NH4RbBr2 (I4_1/amd) was studied in r2SCAN, where its EFG Vzz (Br) equals 2.55 ×10²¹ V/m², its quadrupole asymmetry parameter for bromine equals 0.62, its absolute value of eQV_zz/h at the bromine nucleus equals 19.0 MHz and its highest nuclear quadrupole resonance frequency of bromine equals 10.1 MHz. CuPO3 (R-3) was studied in r2SCAN, where its EFG Vzz (Cu) equals -6.94 ×10²¹ V/m², its quadrupole asymmetry parameter for copper equals 0.44, its absolute value of eQV_zz/h at the copper nucleus equals 36.9 MHz, its highest nuclear quadrupole resonance frequency of copper equals 19.0 MHz, its EFG Vzz (P) equals -6.83 ×10²¹ V/m² and its quadrupole asymmetry parameter for phosphorus equals 0.58. Within r²SCAN+rVV10, C8H12N2O8Zn (P2_1/c) is found to have an EFG Vzz (N) of -8.22 ×10²¹ V/m², a quadrupole asymmetry parameter for nitrogen of 0.45, an absolute value of eQV_zz/h at the nitrogen nucleus of 4.06 MHz, a highest nuclear quadrupole resonance frequency of nitrogen of 3.51 MHz, an EFG Vzz (Zn) of 0.60 ×10²¹ V/m² and a quadrupole asymmetry parameter for zinc of 0.61. Within r²SCAN+rVV10, LaYTeS (R3m) is found to have an EFG Vzz (Te) of 3.59 ×10²¹ V/m², a quadrupole asymmetry parameter for tellurium of 0.00, an EFG Vzz (S) of -1.53 ×10²¹ V/m², a quadrupole asymmetry parameter for sulfur of 0.00, an absolute value of eQV_zz/h at the sulfur nucleus of 2.57 MHz and a highest nuclear quadrupole resonance frequency of sulfur of 1.29 MHz. ScIr2PdB (P4/mmm) was studied in r2SCAN, where its EFG Vzz (B) equals 0.80 ×10²¹ V/m², its quadrupole asymmetry parameter for boron equals 0.00, its absolute value of eQV_zz/h at the boron nucleus equals 0.782 MHz and its highest nuclear quadrupole resonance frequency of boron equals 0.391 MHz. Hg3TeSe2 (Cc) was studied in r²SCAN+rVV10, where its EFG Vzz (Te) equals -3.41 ×10²¹ V/m² and its quadrupole asymmetry parameter for tellurium equals 0.31. CaYMgZn (P4mm) was studied in r2SCAN, where its EFG Vzz (Ca) equals -0.50 ×10²¹ V/m², its quadrupole asymmetry parameter for calcium equals 0.00, its absolute value of eQV_zz/h at the calcium nucleus equals 0.496 MHz and its highest nuclear quadrupole resonance frequency of calcium equals 0.106 MHz. Within r²SCAN+rVV10, SnGeTe2 (R-3m) is found to have an EFG Vzz (Sn) of -0.33 ×10²¹ V/m², a quadrupole asymmetry parameter for tin of 0.00, an EFG Vzz (Ge) of 0.058 ×10²¹ V/m², a quadrupole asymmetry parameter for germanium of 0.00, an absolute value of eQV_zz/h at the germanium nucleus of 0.275 MHz and a highest nuclear quadrupole resonance frequency of germanium of 0.046 MHz. Y8Ge5Se (I-4) was studied in r2SCAN, where its EFG Vzz (Se) equals 6.83 ×10²¹ V/m² and its quadrupole asymmetry parameter for selenium equals 0.00. TiIr4Zn3 (I4/mmm) was studied in r2SCAN, where its EFG Vzz (Ti) equals -0.80 ×10²¹ V/m², its quadrupole asymmetry parameter for titanium equals 0.00, its absolute value of eQV_zz/h at the titanium nucleus equals 4.76 MHz and its highest nuclear quadrupole resonance frequency of titanium equals 1.02 MHz. MgPd9Zn2 (P4/mmm) was studied in r2SCAN, where its EFG Vzz (Mg) equals 0.04 ×10²¹ V/m², its EFG Vzz (Zn) equals -0.11 ×10²¹ V/m², its quadrupole asymmetry parameter for zinc equals 0.00, its absolute value of eQV_zz/h at the zinc nucleus equals 0.316 MHz and its highest nuclear quadrupole resonance frequency of zinc equals 0.095 MHz. Within r2SCAN, CaRh4In (F-43m) is found to have an EFG Vzz (Ca) of 0.00 ×10²¹ V/m², an EFG Vzz (Rh) of 0.26 ×10²¹ V/m², a quadrupole asymmetry parameter for rhodium of 0.00 and an EFG Vzz (In) of 0.00 ×10²¹ V/m². Within r2SCAN, Na2NbF7 (sodium heptafluoroniobate) (C2/c) is found to have an EFG Vzz (Na) of -0.75 ×10²¹ V/m², a quadrupole asymmetry parameter for sodium of 0.96, an absolute value of eQV_zz/h at the sodium nucleus of 1.89 MHz, a highest nuclear quadrupole resonance frequency of sodium of 1.08 MHz, an EFG Vzz (Nb) of -5.86 ×10²¹ V/m² and a quadrupole asymmetry parameter for niobium of 0.89. Within r2SCAN, YZr2In (P4/mmm) is found to have an EFG Vzz (In) of 0.18 ×10²¹ V/m², a quadrupole asymmetry parameter for indium of 0.00, an absolute value of eQV_zz/h at the indium nucleus of 3.32 MHz and a highest nuclear quadrupole resonance frequency of indium of 0.553 MHz. K2Na4Co2O5 (P4_2/mnm) was studied in r²SCAN+U, where its EFG Vzz (K) equals -2.18 ×10²¹ V/m², its quadrupole asymmetry parameter for potassium equals 0.90, its absolute value of eQV_zz/h at the potassium nucleus equals 3.18 MHz, its highest nuclear quadrupole resonance frequency of potassium equals 1.79 MHz, its EFG Vzz (Co) equals 4.14 ×10²¹ V/m² and its quadrupole asymmetry parameter for cobalt equals 0.52. Rb2MnZr3S8 (R3m) was studied in r²SCAN+rVV10, where its EFG Vzz (Mn) equals 0.73 ×10²¹ V/m², its quadrupole asymmetry parameter for manganese equals 0.02, its absolute value of eQV_zz/h at the manganese nucleus equals 5.86 MHz, its highest nuclear quadrupole resonance frequency of manganese equals 1.76 MHz, its EFG Vzz (Zr) equals 2.42 ×10²¹ V/m² and its quadrupole asymmetry parameter for zirconium equals 0.02.